Computed values

DFT-PBEsol run on CuNiRhSi in F4̄3m, cubic finished: unit cell volume = 185.9 Å³, number of formula units Z = 4, volume per atom = 11.62 Å³
hybrid DFT (HSE06) run on Ag₂InSbSe₄ in Fmm2, orthorhombic finished: unit cell volume = 908.2 Å³, number of formula units Z = 4